First-principles data

Calculations on AuBSe2 (space group No. 122) with WC yield a conventional cell volume (16 atoms) of 302.8 Å³. With PBEsol, we obtain for zinc blende GeSn a conventional cell volume of 228.0 Å³ and a number of formula units Z of 4. With PET-MAD-S 1.6 (machine-learned potential), we obtain for the Sc-Cu-Al compound ScCuAl2 (space group No. 12) a conventional cell volume (Z = 2) of 129.0 Å³. With PBEsol, we obtain for the Dy-Ti-In-Ga compound DyTi2InGa3 (space group No. 42) a conventional cell volume of 509.0 Å³ and a number of atoms in the cell of 28. With r2SCAN, we obtain for MgSnO3 (magnesium tin oxide) (space group No. 160) a conventional cell volume (hexagonal axes, 15 atoms) of 199.4 Å³. With PBEsol, we obtain for C2Ge2PbSn3 (space group No. 160) a conventional cell volume (hexagonal axes) of 519.4 Å³ and a number of atoms in the cell of 24. Calculations on Zr3NbGa2C2 (zirconium niobium gallium carbide) (space group No. 156) with PBEsol yield a conventional cell volume (8 atoms) of 127.3 Å³. Calculations on ZrMoN2 (zirconium molybdenum nitride) (space group No. 164) with LDA yield a conventional cell volume (Z = 1) of 42.92 Å³ and a volume per atom of 10.73 Å³. With SevenNet-0 (machine-learned potential), we obtain for TaVC2 (tantalum vanadium carbide) (space group No. 123) a conventional cell volume (4 atoms) of 40.95 Å³. Calculations on ordered WS0.75Se1.25 (space group No. 156) with PBE+D3(BJ) yield a conventional cell volume (12 atoms) of 226.6 Å³. Calculations on the Ru-Ir-Ni-Al compound Ru2IrNiAl4 (space group No. 25) with mBEEF yield a conventional cell volume (8 atoms) of 101.9 Å³. Calculations on RhPtGe (rhodium platinum germanide) (space group No. 62) with r2SCAN yield a conventional cell volume (Z = 4) of 175.0 Å³. Calculations on AlAg (space group P4/mmm) with PBEsol yield a conventional cell volume (6 atoms) of 97.78 Å³ and a volume per atom of 16.30 Å³. Calculations on HfThF8 (hafnium thorium fluoride) (space group No. 119) with CAM-B3LYP+SOC yield a conventional cell volume of 283.7 Å³ and a number of formula units Z of 2. With HSE06, we obtain for GePb2Sn2 (space group No. 166) a conventional cell volume (hexagonal axes) of 1053 Å³ and a number of formula units Z of 6. Calculations on the W-Cr compound W3Cr5 (space group No. 123) with HSE06 yield a conventional cell volume of 104.0 Å³ and a number of formula units Z of 1. With MS-B86bl, we obtain for Mg2ZnCdS4 (magnesium zinc cadmium sulfide) (space group No. 8) a conventional cell volume of 369.2 Å³, a number of formula units Z of 2 and a volume per atom of 23.07 Å³. Calculations on the Hf-Pd-Cu compound HfPd2Cu (space group No. 123) with LDA yield a conventional cell volume of 58.61 Å³ and a number of formula units Z of 1. With PET-OMat-S (machine-learned potential), we obtain for the W-Ru compound WRu (space group No. 2) a conventional cell volume (4 atoms) of 59.98 Å³. Calculations on ScGe2 (scandium germanide) (space group No. 63) with PBEsol yield a conventional cell volume (12 atoms) of 213.4 Å³. With r2SCAN, we obtain for LaScO3 (space group Imma) a conventional cell volume (Z = 4) of 266.2 Å³ and a volume per atom of 13.31 Å³. With r2SCAN, we obtain for As2KPZn4 (space group No. 123) a conventional cell volume (Z = 1) of 168.3 Å³. Calculations on ZrSiGeO6 (space group P2) with MACE-MPA-0 (machine-learned potential) yield a conventional cell volume of 168.0 Å³ and a number of formula units Z of 1. With vdW-DF-cx, we obtain for HI2Rb (space group No. 140) a conventional cell volume (Z = 4) of 587.2 Å³ and a volume per atom of 36.70 Å³. Calculations on MgBeSe2 (space group P63mc) with PBEsol+D3(BJ) yield a conventional cell volume (Z = 2) of 166.3 Å³ and a volume per atom of 20.79 Å³. With HSE06, we obtain for UAs (uranium arsenide) (space group No. 221) a conventional cell volume of 43.96 Å³ and a number of formula units Z of 1. Calculations on Ge3Sn (space group No. 156) with PBEsol yield a conventional cell volume of 205.7 Å³ and a number of formula units Z of 2. With PBEsol, we obtain for the Mg-Au-Ga compound MgAu2Ga (space group No. 194) a conventional cell volume (8 atoms) of 142.5 Å³. With r2SCAN, we obtain for ClLiO2 (space group No. 63) a conventional cell volume of 221.3 Å³, a number of atoms in the cell of 16 and a volume per atom of 13.83 Å³. Calculations on BaNiZr2N4 (space group Cmcm) with r2SCAN yield a conventional cell volume (32 atoms) of 435.5 Å³. With r2SCAN, we obtain for Ba3GaO (barium gallium oxide) (space group No. 221) a conventional cell volume (Z = 1) of 159.8 Å³. With PET-MAD-S 1.6 (machine-learned potential), we obtain for Hf2TiN2 (hafnium titanium nitride) (space group No. 12) a conventional cell volume (Z = 4) of 260.5 Å³.